Computed values

compound & symmetry & case & functional & remark & result \\
\hline
Sr3CaO4 & Pm-3m & - & r2SCAN+rVV10 & - & electron band mass 0.52 m₀ \\
Zr2Co3Si4 & Cmce & - & DFT-r2SCAN & - & ε_2 at 3 eV excluding the intraband (Drude) term 13; ε_2 at 5 eV excluding the intraband (Drude) term 11 \\
Cs2LiFeH6 & P-3m1 & - & DFT-r2SCAN & - & Li quadrupolar coupling constant C_Q (absolute value) 0.310 MHz; maximum lithium nuclear quadrupole resonance (NQR) frequency 0.155 MHz; V_zz(Fe) -12.4 ×10²¹ V/m²; Fe quadrupolar asymmetry parameter η_Q 0.26; V_zz(H) 0.84 ×10²¹ V/m²; H quadrupolar asymmetry parameter η_Q 0.25 \\
amorphous 10.8La2O3–8.2Ta2O5–7.6Bi2O3–73.4TeO2 (mol%) & - & - & DFT-r2SCAN & a learned potential made the glass & static relative permittivity ε_r 20.478 \\
moly disulfide & P6_3/mmc & lanthanum interstitial migration, bulk 2H, 3+ charge state & DFT-r2SCAN & r2SCAN's barrier changed by -0.38 eV from the smaller supercell to the larger, so it may not be converged in the cell's size & energy barrier for migration within the (0 0 1) plane 1.73 eV \\
FrMnBr3 & P63/mmc & (10-10) surface, 13.2 Å film & DFT-PBEsol & not the ground state & CBM depth below vacuum 3.4 eV \\
K2GaAlO4 & P2/m & - & HISS+SOC & - & lowest zone-center optical phonon frequency (negative if imaginary) 133.9 1/cm \\
MgCoF5 & P21/c & - & r2SCAN+U & - & Neel temperature 26 K; mean-field critical temperature 81 K; Curie–Weiss temperature -85 K; spin-wave bandwidth 11 meV; highest magnon speed 5.7 km s⁻¹; lowest magnon velocity 1.0 km s⁻¹ \\
Na2Hg(CO3)2 & R-3 & - & DFT-r2SCAN & - & V_zz(Na) -0.19 ×10²¹ V/m²; Na quadrupolar asymmetry parameter η_Q 0.00; Na quadrupolar coupling constant C_Q (absolute value) 0.477 MHz; maximum sodium nuclear quadrupole resonance (NQR) frequency 0.238 MHz; C quadrupolar asymmetry parameter η_Q 0.00 \\
Ta2O2(SO4)3 & Pna2_1 & - & DFT-HSE06 & - & calculated minimum direct energy gap 5.60 eV; calculated band gap including spin-orbit coupling 5.57 eV; calculated direct gap E_g,dir with spin-orbit coupling included 5.59 eV \\
LaCrRuO6 & P-1 & - & r2SCAN+U & - & elastic constant C24 -3.5 GPa; elastic constant C25 25.4 GPa; elastic constant C26 5.2 GPa; elastic constant C34 3.1 GPa; elastic constant C35 0.9 GPa; elastic constant C36 1.4 GPa \\
LaIr6Ge3Si & P-6m2 & - & DFT-r2SCAN & - & mean imaginary part of the interband dielectric function from 800 to 2500 nm 27 \\
YbGa4 & C2/m & - & DFT-r2SCAN & - & largest phonon frequency in the Brillouin zone 263 1/cm; mean phonon frequency 127 1/cm; equivalent Debye temperature for the first phonon frequency moment 243 K; width of the largest phonon bandgap 43 1/cm; zero-point vibrational energy 23.6 meV per atom; gravimetric heat capacity at constant volume (298 K) 0.265 kJ/(kg K) \\
Fe4Co3 & C2/m & - & r2SCAN with spin–orbit coupling & - & magnetization due to electron spin 2.45 T \\
PuRu2 & Fd-3m & - & DFT-r2SCAN & - & volume-normalized absorption cross section of a small nanosphere in water (400–700 nm) 11 μm²/μm³; volume-normalized absorption cross section of a small nanosphere in water (700–1350 nm) 2.8 μm²/μm³ \\
Sc4Pd2AuZn & R-3m & (01-18) slab, terminated by Pd over Sc4AuZn & DFT-r2SCAN & - & outward relaxation of surface Pd atoms relative to the slab center -0.40 angstrom \\
RhPt3Zn4 & P4/mmm & - & DFT-r2SCAN & - & N(E_F) including spin-orbit coupling 0.19 per eV per atom; cohesive energy per atom with spin-orbit coupling (SOC) 3.89 eV/atom \\
Y3AgN & Imma & - & DFT-r2SCAN & - & formation energy from the elements -0.9 eV/atom \\
NiTeO4 & P2/m & - & r2SCAN+U+rVV10 & - & average nickel spin moment with its induced spin polarisation included 2 μB \\
indium gallium zinc oxide & R3m & at p = 2.5 GPa & DFT-r2SCAN & - & lowest zone-center optical phonon frequency (negative if imaginary) 89.54 1/cm; direction-averaged lattice contribution to the thermal conductivity at room temperature 24.11 W m-1 K-1; 300 K lattice thermal conductivity (LTC) transverse to the c axis 27.27 W m-1 K-1; c-axis lattice thermal conductivity at room temperature 17.79 W m-1 K-1; direction-averaged lattice contribution to the thermal conductivity at room temperature with every element isotopically pure 24.68 W m-1 K-1 \\
Cs2TeO4 & I-42m & - & HSE06+BSE & - & electron–hole binding energy of the lowest direct excitonic state 3.054 eV; spectral position of the lowest-energy bright exciton 2.977 eV \\
Sc5RuIn4 & P4/mmm & - & DFT-r2SCAN & - & ε_2 at 0.5 eV excluding the intraband (Drude) term 39; ε_2 at 0.75 eV excluding the intraband (Drude) term 29; ε_2 at 1 eV excluding the intraband (Drude) term 29; ε_2 at 1.25 eV excluding the intraband (Drude) term 25; ε_2 at 1.5 eV excluding the intraband (Drude) term 20; ε_2 at 2 eV excluding the intraband (Drude) term 18 \\
Eu3HgSTe3 & R3m & ε_biax = +3% in the (11-20) plane & DFT-PBEsol & - & mean atomic volume 30 Å³/atom \\
CoRh3Ir12 & P4/mmm & - & DFT-r2SCAN & - & mean atomic volume 14 Å³/atom \\
Sr2In2O5 & C2/m & Li on Sr's site, in the growth that favours it most & r2SCAN with HSE06 band edges & further charges may be stable & defect formation enthalpy with the Fermi energy at midgap 0.89 eV \\
Ti3Mo2 & R-3m & ε_biax = -1% in the (0001) plane & DFT-PBEsol & without LO-TO splitting & highest Γ-point phonon frequency 252 1/cm \\
Na3TaNb2O6 & P6_3/mmc & (0001) slab & DFT-r2SCAN & - & E_surf 1.2 J/m2 \\
Gd2GeBr2 & P-3m1 & - & r2SCAN+rVV10 & - & electron mass m* in the basal (ab) plane 0.29 m₀; electron effective mass along [001] 1.2 m₀ \\
SiI2Br & C2/m & - & r2SCAN+rVV10 & - & m_n* at 4° to the bc-plane normal 0.67 m₀; electron effective mass m_e* along the b direction 0.76 m₀; effective electron mass at 4° to the c direction 1.6 m₀ \\
Hg3ZnS2Se2 & P3m1 & +1% uniaxial strain along [1-100] & DFT-PBEsol & - & total energy per atom referenced to zero strain 0.266 meV per atom; applied uniaxial stress (σ > 0 for tension) 0.397 GPa \\
PbBi2Nb2O9 & Cmc21 & at 300 K & DFT-r2SCAN & - & median mean free path of heat-carrying phonons 1.1 nm; median group velocity of heat-carrying phonons 1.8 km s⁻¹; τ_median of heat-conducting phonons 0.66 ps \\
SnCd4Se5 & I-4 & (001) biaxial strain, ε_∥ = +3%, ε_⊥ = 0 & DFT-PBEsol & - & lowest zone-center optical phonon frequency (negative if imaginary) 43.75 1/cm; orientationally averaged electronic relative permittivity ε_r,∞ 8.289; directionally averaged long-wavelength refractive index 2.879 \\